Simulation summary

Compound; Symmetry; Theory; E_inv (r2SCAN, negative for inverted bands) [eV]
BaGaSnH; #156; r²SCAN with spin-orbit coupling; 0.49